First-principles data

At the DFT (r2SCAN) level, Cu9Se8 (space group R3m) shows an average Bader volume per Cu atom of 14.0 Å³ and an average Bader volume per Se atom of 25.8 Å³.